Simulation summary

r2SCAN+U gives RaCo3V2O8(OH)2 (No. 166) a conduction-band effective mass of 4.40 m_0. HSE06 predicts that Cs4Co2Se3SF2 (Cm) (remark: doubtful) has a conduction-band effective mass of 0.95 m_0. r2SCAN+rVV10 predicts that SnNSe (No. 14) has a conduction-band effective mass of 0.22 m_0. r2SCAN+rVV10 predicts that RbGaSn2F8 (No. 2) has a conduction-band effective mass of 0.62 m_0. r2SCAN+D3(BJ) predicts that C8H6Se2 (No. 14) (at 2 GPa) (remark: doubtful: two programs disagree under rVV10) has a conduction-band effective mass of 1.85 m_0. r2SCAN predicts that Li3As11 (No. 8) has a conduction-band effective mass of 0.31 m_0. r2SCAN+rVV10 gives C22H44N2O4 (No. 2) a conduction-band effective mass of 3.40 m_0. r2SCAN gives ordered CaSe0.2S0.8 (No. 12) a conduction-band effective mass of 0.43 m_0. r2SCAN+rVV10 gives Se2Br (No. 12) a conduction-band effective mass of 0.37 m_0. r2SCAN gives CsHgNO3Cl2 (No. 194) (+1% biaxial strain in the (10-10) plane) a conduction-band effective mass of 1.08 m_0. r2SCAN gives RbCuHgF6 (No. 74) a conduction-band effective mass of 4.10 m_0. r2SCAN predicts that Zn2SnGeP4 (No. 82) has a conduction-band effective mass of 0.28 m_0.